Calculated properties

* aluminum lithium silicon oxide glass (Li/(Al+Li+Si) = 0.35, Si/(Al+Li+Si) = 0.17): r2SCAN+rVV10 (remark: a learned potential made the glass; this method failed its lab check; its conductivities tend to be low) Allen-Feldman thermal conductivity (600 K) 1.52 W/(m K)
* Pd7InAs2 [I4/mmm, #139]: r²SCAN (remark: metallic, and in good metals electrons carry most of the heat) bulk over shear modulus 3.70, longitudinal sound speed 4.52 km/s, transverse sound speed 2.02 km/s, mean sound speed 2.28 km/s, Debye temperature 267 K, minimum lattice thermal conductivity 0.74 W/(m K)
* Hg2Cd [I4/mmm, #139]: r²SCAN field gradient Vzz (Cd) -11.4 ×10²¹ V/m², field gradient's asymmetry (Cd) 0.00
* Hg2NpO4 [P-1, #2]: HSE06 computed least direct gap 2.08 eV, computed band gap with spin-orbit coupling 1.82 eV
* Ga2S2Te [I4_1md, #109], Se-for-Te substitution, site fraction 1/6: r2SCAN+rVV10 substitution energy -0.34 eV
* C20H14O2 [P-1]: r2SCAN+rVV10 electrons per atom (filled shells, C 2p) 2.8, band centre from the valence band top (filled shells, C 2p) -4.34 eV, electrons per atom (filled shells, H 1s) 0.7, band centre from the valence band top (filled shells, H 1s) -5.31 eV, electrons per atom (filled shells, O 2p) 4.6, band centre from the valence band top (filled shells, O 2p) -2.87 eV
* ilmenite-type zinc metatitanate, +2% (0001) biaxial strain: r²SCAN volume 10.6 Å³/atom
* Tl6UO6 [R-3, #148]: r²SCAN bulk over shear modulus 2.17, longitudinal sound speed 2.13 km/s, transverse sound speed 1.14 km/s, mean sound speed 1.27 km/s, Debye temperature 138 K, minimum lattice thermal conductivity 0.33 W/(m K)
* HfOsP [P-62m]: r²SCAN states at Fermi level with spin-orbit coupling 0.51 per eV per atom, cohesive energy with spin-orbit coupling 6.68 eV/atom
* V6PdAs [Pm-3]: r²SCAN colour CIELAB (L*) 84, colour CIELAB (a*) 2, colour CIELAB (b*) 3, colour CIELAB (C*) 4
* Mg3Ga [I4/mmm]: r²SCAN unscreened plasma energy of free electrons 7.96 eV, least unscreened plasma energy over polarisations 7.83 eV, lowest plasmon 12.11 eV, plasmonic quality −ε1/ε2 at 633 nm 1.8, sunlight absorbed by an opaque piece 16 %, daylight through a 10 nm film 17 %
* La5Al3Ge3O18 [P-1]: HSE06 computed band gap 4.89 eV